Simulation summary

Calculations on CdLuCsTe3(010) surface [Cmcm, #63] (outermost layer a half layer of Cs, subsurface 2 Te, from the bulk band edges) with r2SCAN+rVV10 yield a surface electron affinity of 0.9 eV. Calculations on AgSr [Pnma, #62] with r²SCAN yield a wavelength of the dip in reflectivity of 520 nm and a dip reflectance of 58 %. With r²SCAN, we obtain for K2Cs2TeSe [Imma, #74] a ρ of 3.455 g/cm3, an average distance from each atom to its closest neighbor of 3.455 Å, a lattice constant a of 7.689 Å, a unit-cell edge length b of 7.779 Å, a c lattice constant of 17.69 Å and an average nearest-neighbor distance around Se (CN = 9) of 3.678 Å. With HSE06, we obtain for MoB2O6 [C2, #5] an ion-clamped dielectric constant of 2.42, a min. optical phonon freq. (Γ point) of 13 cm⁻¹ and a max. Gamma-point phonon frequency (incl. LO/TO splitting) of 1505 cm⁻¹. With r2SCAN+rVV10, we obtain for C15H11Cl2NO4 [P-1, #2] an E_hull of 368 meV per atom, a crystal binding energy relative to isolated atoms of 5.02 eV atom⁻¹ and a ρ of 1.59 g/cm3. Calculations on La4P3 [I-43d, #220] with r2SCAN+rVV10 yield an interband part of Im ε(ω) at a photon energy of 3 eV of 8.3 and an interband part of Im ε(ω) at a photon energy of 5 eV of 9.4. Calculations on NiCdRbCsF6 [F-43m, #216] (spins alternating (111) planes) with r²SCAN yield a ρ of 5.347 g/cm3 and an average distance from each atom to its closest neighbor of 2.251 Å. With r²SCAN, we obtain for Pd2RbCs3Se4 [C2, #5] an average nearest-neighbor distance around Se (CN = 2) of 2.513 Å.